| formula | symmetry | method | magnetic moment [μB per formula unit] |
|---|---|---|---|
| NbCo2 | P63/mmc | r2SCAN meta-GGA | 3.83 |
| Magnéli phase V5O9 | P-1 | r2SCAN+U | 7.0 |
| Co₂Mn₃Ge₅ | C2/m, monoclinic | r2SCAN meta-GGA | 0.00 |
| SrTiC | P21/m | r2SCAN meta-GGA | 0.1 |